Crystal & Symmetry & Theory & Daylight through a 10 nm film [%] & Width of hyperbolic range [eV] & Mean interband ε2 from 800 to 2500 nm \\
\hline
LiSr4Ag3 & Pmm2 & r2SCAN & 53 & 0.00 & 31 \\
IrO3 & P6_322 & r2SCAN & 39 & 0.00 & 36 \\
Sr4RhAg3 & Pmm2 & r2SCAN & 37 & 0.00 & 24 \\
LaZr3N4 & P6_3/mmc & r2SCAN & 76 & 0.00 & 25 \\
Pd5AgAl6 & P2/m & r2SCAN & 67 & 0.00 & 4.6 \\
CaGeSi & C2/m & r2SCAN & 26 & 0.11 & 1.8 \\
Ba3Sr2Au4 & C2/m & r2SCAN & 57 & 0.00 & 27 \\
CaY2ScSe4 & P2/m & r2SCAN & 87 & 0.00 & 8.1 \\
Y6CS5 & C2/m & r2SCAN & 82 & 0.00 & 13 \\
BaSrAu2 & Amm2 & r2SCAN & 61 & 0.00 & 24 \\
Ca2Ag3 & Cmce & r2SCAN & 48 & 0.00 & 34 \\
YPd3Al2 & P6/mmm & r2SCAN & 40 & 0.00 & 27 \\
Ba2LaAg2TaO8 & P4/mmm & r2SCAN & 90 & 0.83 & 0.36 \\
In2As & P-3m1 & r²SCAN+rVV10 & 11 & 0.00 & 18 \\